Simulation summary

According to r2SCAN with HSE06 band edges, chlorine at the oxygen position in Sr2GeO4 in Fddd has an emission width at 300 K (hole capture at charge -1) of 0.71 eV. At the DFT (PBEsol) level, Ca2AuAs (calcium gold arsenide) in Fm-3m shows a lowest optical phonon at the zone centre (negative if imaginary) of 58.48 cm⁻¹. At the r2SCAN+rVV10 level, InSb2Te4 in R-3m (wavelength: 633, thickness: 10) shows a yellowness b* of -7, a chroma C* of 7, a share of sunlight that a flat surface absorbs of 38 %, a transmittance of daylight through a film 10 nm thick of 11 %, a width of the hyperbolic range of photon energy of 0.00 eV and a contrast of the reflectance between polarisations at 633 nm of 4 points. According to DFT (r2SCAN), full-Heusler Co2MnAl has a density of 7.31 g/cm³, an energy above competing phases of 8 meV/atom, a cohesive energy of 4.42 eV/atom and a states at Fermi level of 0.41 per eV per atom. According to DFT (r2SCAN), La2CuMnS5 (lanthanum copper manganese sulfide) in Cmc2_1 has a magnetic moment of 0.4 μB per atom. According to hybrid DFT (HSE06), C14H20CoN18S2 in P-1 has a theoretical band gap of 3.7 eV. According to DFT (r2SCAN), intermetallic Sc2Au3In in P-3m1 (remark: metallic, and in good metals electrons carry most of the heat) has a bulk over shear modulus of 3.73, a longitudinal sound speed of 3.58 km/s, a transverse sound speed of 1.59 km/s, a mean sound speed of 1.79 km/s, a Debye temperature of 199 K and a minimum lattice thermal conductivity of 0.52 W/(m K). According to r2SCAN+rVV10, C10H10Cl2N2O2 in P2_1 has an electron mass (along a) of 4.2 m_e and an electron mass (along b) of 15 m_e. At the r2SCAN+rVV10 with HSE06 band edges level, Sn on In's site in InGaS3 in Cmc21 shows an emission width at 300 K (hole capture at charge 0) of 0.37 eV. At the AMSET (on r2SCAN's bands) level, ZrMo2O8 (zirconium molybdenum oxide) in C2/m (wavelength: 213, thickness: 1000, diameter: 30, bias: 2, gap: HSE06, bands: semilocal) shows a mobility of electrons in the photodiode of 13.6 cm²/(V s) and a mobility of holes in the photodiode of 2.9 cm²/(V s). According to r2SCAN+rVV10, a MnIr(101)/BaGeO3(001) stack has a shortest distance across of 2.13 Å and an interface dipole of 3.41 eV. According to DFT (r2SCAN), Ni8RhS8 in Fm-3m has a bulk modulus of 125 GPa.